Compound	Method	Remark	Unit cell volume [Å³]	Number of atoms in the cell
monoclinic KO₃Cl	vdW-DF-C09	doubtful: it relaxed to a cell whose proportions differ from the given one's by over 8%	157.6	10